At the MACE-MPA-0 (machine-learned potential) level, Pb4S2SeTe (P3m1, trigonal) shows a cell volume V of 301.7 Å³ and a number of formula units Z of 1. At the GGA-PBEsol level, rhombohedral Ni3S2 shows a cell volume V (hexagonal axes) of 192.5 Å³, a number of atoms in the cell of 15 and a volume per atom of 12.83 Å³. At the GGA-PBEsol level, Nb2CN (Fd-3m, cubic) shows a cell volume V of 691.4 Å³ and a number of atoms in the cell of 64. At the GGA-PBEsol level, BaCa8As2P4 (P1, triclinic) shows a cell volume V of 416.1 Å³ and a number of formula units Z of 1. At the r²SCAN level, Ni9Ga7 (Immm, orthorhombic) shows a cell volume V (32 atoms) of 375.4 Å³. At the HSE level, Cd4Zn2Se2Te3S (P1, triclinic) shows a cell volume V (12 atoms) of 350.0 Å³. At the r2SCAN+SOC level, Ta3Sc2Zn (P4/mmm) shows a cell volume V of 112.2 Å³ and a number of formula units Z of 1. At the r²SCAN level, MnTe2 (P-3m1, trigonal) shows a cell volume V of 81.93 Å³ and a number of atoms in the cell of 3. At the GGA-PBEsol level, Ti2Pt2InBi (I-42d, tetragonal) shows a cell volume V (Z = 4) of 483.5 Å³. At the r²SCAN level, Hg3(BO3)2 (R-3c) shows a cell volume V (hexagonal axes) of 922.0 Å³ and a number of atoms in the cell of 66. At the MACE-MPA-0 (machine-learned potential) level, WS2 (I-42d, tetragonal) shows a cell volume V (12 atoms) of 280.3 Å³. According to r²SCAN, BaSrZrO4 (C2/m, monoclinic) has a cell volume V (28 atoms) of 454.2 Å³ and a volume per atom of 16.22 Å³. At the optPBE-vdW level, YLuCu2Te4 (P2/m, monoclinic) shows a cell volume V (Z = 1) of 227.6 Å³. At the GGA-PBEsol level, NaCl-type LaSb shows a cell volume V (8 atoms) of 268.1 Å³. At the r²SCAN level, CsRbSrSe2O8 (R3m, rhombohedral) shows a cell volume V (hexagonal axes) of 667.7 Å³ and a number of formula units Z of 3. At the rev-vdW-DF2 level, ZnSnSCl2 (Cmcm, orthorhombic) shows a cell volume V (20 atoms) of 448.3 Å³. At the DFT-LDA level, Cu6Ga4S9 (P1, triclinic) shows a cell volume V (Z = 1) of 325.7 Å³. At the r2SCAN+rVV10 level, TiSn2Pt2Te10 (P3m1, trigonal) shows a cell volume V (15 atoms) of 428.6 Å³. At the SevenNet-l3i5 (machine-learned potential) level, Y2Si2Se7 (C2/m, monoclinic) shows a cell volume V of 642.6 Å³ and a number of atoms in the cell of 22. According to GGA-PBEsol, ilmenite-type MgSnO3 has a cell volume V (hexagonal axes) of 339.7 Å³ and a number of formula units Z of 6. According to r²SCAN, NiAs-type TiS has a cell volume V (4 atoms) of 59.32 Å³ and a volume per atom of 14.83 Å³. According to vdW-DF, Cs2HgSe (Fm-3m, cubic) has a cell volume V (16 atoms) of 653.5 Å³. At the r2SCAN+D4 level, BF3 (P212121, orthorhombic) shows a cell volume V (16 atoms) of 201.0 Å³. According to GGA-PBEsol, RaCaSb (I4/mmm, tetragonal) has a cell volume V (Z = 4) of 454.8 Å³ and a volume per atom of 37.90 Å³. At the mBEEF level, ordered Ta0.25Nb0.75Zn (I4mm, tetragonal) shows a cell volume V of 264.3 Å³ and a number of atoms in the cell of 16. According to PET-OMAD-S (machine-learned potential), NbSiC2 (R3m, rhombohedral) has a cell volume V (hexagonal axes) of 146.0 Å³ and a number of atoms in the cell of 12. According to r²SCAN, Co3Sn7 (Im-3m, cubic) has a cell volume V (Z = 4) of 770.4 Å³ and a volume per atom of 19.26 Å³. According to GFN1-xTB (tight binding), Nb8Ag (I4/mmm, tetragonal) has a cell volume V of 325.3 Å³ and a number of formula units Z of 2. At the r2SCAN+U level, Cs2MnF5 (P4/mmm, tetragonal) shows a cell volume V of 173.7 Å³ and a number of formula units Z of 1. According to r²SCAN, BaAl2Si2 (I4/mmm, tetragonal) has a cell volume V of 223.2 Å³ and a number of formula units Z of 2. At the r²SCAN level, Cs3Sb3O8 (P-3m1, trigonal) shows a cell volume V of 289.5 Å³ and a number of atoms in the cell of 14. At the r²SCAN level, ordered In0.5Ga1.5O3 (C2/c, monoclinic) shows a cell volume V (40 atoms) of 454.4 Å³.